Computed values

hollandite-type BaRu6O12 was studied in r2SCAN meta-GGA, where its distance to the convex hull equals 13 meV per atom, its crystal binding energy relative to isolated atoms equals 5.26 eV atom⁻¹, its electronic DOS g(EF) equals 0.30 per eV per atom, its unrenormalised electronic heat capacity coefficient equals 13.3 mJ/(mol K²) and its density equals 6.73 g cm⁻³.
Within r2SCAN meta-GGA, CaNbO3 [#167] is found to have a distance to the convex hull of 85 meV per atom, a crystal binding energy relative to isolated atoms of 6.44 eV atom⁻¹, an electronic DOS g(EF) of 0.31 per eV per atom, an unrenormalised electronic heat capacity coefficient of 3.70 mJ/(mol K²) and a density of 4.86 g cm⁻³.
ThMn2Si2 [#139] was studied in r2SCAN meta-GGA, where its distance to the convex hull equals 0.0 meV per atom, its crystal binding energy relative to isolated atoms equals 4.98 eV atom⁻¹, its electronic DOS g(EF) equals 0.36 per eV per atom, its unrenormalised electronic heat capacity coefficient equals 4.25 mJ/(mol K²), its density equals 7.49 g cm⁻³ and its SOC-corrected formation energy equals -0.640 eV atom⁻¹.
BaRh4B [#191] was studied in r2SCAN meta-GGA, where its distance to the convex hull equals 53 meV per atom, its crystal binding energy relative to isolated atoms equals 5.25 eV atom⁻¹, its electronic DOS g(EF) equals 0.85 per eV per atom, its unrenormalised electronic heat capacity coefficient equals 12.06 mJ/(mol K²) and its density equals 9.50 g cm⁻³.
Tb8CrTe13Cl [#36] was studied in r²SCAN+rVV10, where its distance to the convex hull equals 0.0 meV per atom, its electronic DOS g(EF) equals 0.04 per eV per atom, its unrenormalised electronic heat capacity coefficient equals 2.1 mJ/(mol K²), its density equals 7.68 g cm⁻³ and its total mag. moment w/o 4f contribution equals 2.99 μB per formula unit.
Pd5Ag4Zn [P4/mmm] was studied in r2SCAN meta-GGA, where its distance to the convex hull equals 13 meV per atom, its crystal binding energy relative to isolated atoms equals 3.53 eV atom⁻¹, its electronic DOS g(EF) equals 0.33 per eV per atom, its unrenormalised electronic heat capacity coefficient equals 7.7 mJ/(mol K²) and its density equals 10.94 g cm⁻³.
Within r2SCAN meta-GGA, V2CS [#194] is found to have a distance to the convex hull of 116 meV per atom, a crystal binding energy relative to isolated atoms of 5.82 eV atom⁻¹, an electronic DOS g(EF) of 0.68 per eV per atom, an unrenormalised electronic heat capacity coefficient of 6.36 mJ/(mol K²) and a density of 5.37 g cm⁻³.
Mg4Ni5Sb4 [#160] was studied in r2SCAN meta-GGA, where its distance to the convex hull equals 30 meV per atom, its crystal binding energy relative to isolated atoms equals 3.47 eV atom⁻¹, its electronic DOS g(EF) equals 0.45 per eV per atom, its unrenormalised electronic heat capacity coefficient equals 13.8 mJ/(mol K²), its density equals 6.57 g cm⁻³ and its SOC-corrected formation energy equals -0.372 eV atom⁻¹.
MnFeSi [#189] was studied in r2SCAN meta-GGA, where its distance to the convex hull equals 12 meV per atom, its crystal binding energy relative to isolated atoms equals 4.53 eV atom⁻¹, its electronic DOS g(EF) equals 0.52 per eV per atom, its unrenormalised electronic heat capacity coefficient equals 3.66 mJ/(mol K²) and its density equals 6.36 g cm⁻³.
Within r2SCAN meta-GGA, Y3Mg3IrPt2 [#189] is found to have a distance to the convex hull of 10 meV per atom, a crystal binding energy relative to isolated atoms of 4.90 eV atom⁻¹, an electronic DOS g(EF) of 0.60 per eV per atom, an unrenormalised electronic heat capacity coefficient of 12.78 mJ/(mol K²), a density of 8.08 g cm⁻³ and a SOC-corrected formation energy of -0.888 eV atom⁻¹.
CaAu2ZnAl [#119] was studied in r2SCAN meta-GGA, where its distance to the convex hull equals 13 meV per atom, its crystal binding energy relative to isolated atoms equals 3.41 eV atom⁻¹, its electronic DOS g(EF) equals 0.46 per eV per atom, its unrenormalised electronic heat capacity coefficient equals 5.40 mJ/(mol K²), its density equals 8.70 g cm⁻³ and its SOC-corrected formation energy equals -0.635 eV atom⁻¹.
Tl3U3NpS8 [#166] was studied in r²SCAN+rVV10, where its distance to the convex hull equals 53 meV per atom, its crystal binding energy relative to isolated atoms equals 5.10 eV atom⁻¹, its electronic DOS g(EF) equals 0.23 per eV per atom, its unrenormalised electronic heat capacity coefficient equals 8.1 mJ/(mol K²), its density equals 7.10 g cm⁻³ and its SOC-corrected formation energy equals -1.399 eV atom⁻¹.
CaLa7 [#225] was studied in r2SCAN meta-GGA, where its distance to the convex hull equals 25 meV per atom, its crystal binding energy relative to isolated atoms equals 3.67 eV atom⁻¹, its electronic DOS g(EF) equals 1.03 per eV per atom, its unrenormalised electronic heat capacity coefficient equals 19.36 mJ/(mol K²) and its density equals 5.61 g cm⁻³.
Within r2SCAN meta-GGA, NbCo8 [I4/mmm] is found to have a distance to the convex hull of 89 meV per atom, a crystal binding energy relative to isolated atoms of 4.85 eV atom⁻¹, an electronic DOS g(EF) of 0.82 per eV per atom, an unrenormalised electronic heat capacity coefficient of 17.46 mJ/(mol K²) and a density of 9.08 g cm⁻³.
Au8Zn2Ge [#8] was studied in r2SCAN meta-GGA, where its distance to the convex hull equals 42 meV per atom, its crystal binding energy relative to isolated atoms equals 3.18 eV atom⁻¹, its electronic DOS g(EF) equals 0.25 per eV per atom, its unrenormalised electronic heat capacity coefficient equals 6.5 mJ/(mol K²), its density equals 15.46 g cm⁻³ and its SOC-corrected formation energy equals -0.071 eV atom⁻¹.
Within r2SCAN meta-GGA, TaMnB4 [P6/mmm] is found to have a distance to the convex hull of 50 meV per atom, a crystal binding energy relative to isolated atoms of 6.51 eV atom⁻¹, an electronic DOS g(EF) of 0.28 per eV per atom, an unrenormalised electronic heat capacity coefficient of 3.96 mJ/(mol K²), a density of 9.02 g cm⁻³ and a SOC-corrected formation energy of -0.514 eV atom⁻¹.
Within r2SCAN meta-GGA, LiBiInO4 [Imma] is found to have a distance to the convex hull of 127 meV per atom, a crystal binding energy relative to isolated atoms of 4.00 eV atom⁻¹, an electronic DOS g(EF) of 0.27 per eV per atom, an unrenormalised electronic heat capacity coefficient of 4.41 mJ/(mol K²), a density of 6.56 g cm⁻³ and a SOC-corrected formation energy of -1.417 eV atom⁻¹.
Sc2Al [#139] was studied in r2SCAN meta-GGA, where its distance to the convex hull equals 64 meV per atom, its crystal binding energy relative to isolated atoms equals 4.19 eV atom⁻¹, its electronic DOS g(EF) equals 0.94 per eV per atom, its unrenormalised electronic heat capacity coefficient equals 6.63 mJ/(mol K²) and its density equals 3.04 g cm⁻³.
Within r2SCAN meta-GGA, Ni9SnSi2 [#123] is found to have a distance to the convex hull of 16 meV per atom, a crystal binding energy relative to isolated atoms of 4.86 eV atom⁻¹, an electronic DOS g(EF) of 0.42 per eV per atom, an unrenormalised electronic heat capacity coefficient of 11.8 mJ/(mol K²), a density of 8.75 g cm⁻³ and a SOC-corrected formation energy of -0.320 eV atom⁻¹.
Mg6Ga10Al [#162] was studied in r2SCAN meta-GGA, where its distance to the convex hull equals 146 meV per atom, its crystal binding energy relative to isolated atoms equals 2.49 eV atom⁻¹, its electronic DOS g(EF) equals 0.37 per eV per atom, its unrenormalised electronic heat capacity coefficient equals 14.8 mJ/(mol K²) and its density equals 4.52 g cm⁻³.
YTi2Pt2In3 [Amm2] was studied in r2SCAN meta-GGA, where its distance to the convex hull equals 86 meV per atom, its crystal binding energy relative to isolated atoms equals 4.70 eV atom⁻¹, its electronic DOS g(EF) equals 0.39 per eV per atom, its unrenormalised electronic heat capacity coefficient equals 7.36 mJ/(mol K²), its density equals 9.63 g cm⁻³ and its SOC-corrected formation energy equals -0.692 eV atom⁻¹.
Within r2SCAN meta-GGA, VSiAs [#129] is found to have a distance to the convex hull of 16 meV per atom, a crystal binding energy relative to isolated atoms of 4.53 eV atom⁻¹, an electronic DOS g(EF) of 0.16 per eV per atom, an unrenormalised electronic heat capacity coefficient of 1.14 mJ/(mol K²) and a density of 5.98 g cm⁻³.
Sc6Te3Se2S [#12] was studied in r2SCAN meta-GGA, where its distance to the convex hull equals 38 meV per atom, its crystal binding energy relative to isolated atoms equals 4.87 eV atom⁻¹, its electronic DOS g(EF) equals 0.13 per eV per atom, its unrenormalised electronic heat capacity coefficient equals 3.6 mJ/(mol K²), its density equals 5.20 g cm⁻³ and its SOC-corrected formation energy equals -1.617 eV atom⁻¹.
Within r2SCAN meta-GGA, Ba12Ga7O [R-3] is found to have a distance to the convex hull of 76 meV per atom, a crystal binding energy relative to isolated atoms of 2.91 eV atom⁻¹, an electronic DOS g(EF) of 0.35 per eV per atom, an unrenormalised electronic heat capacity coefficient of 16.6 mJ/(mol K²) and a density of 4.57 g cm⁻³.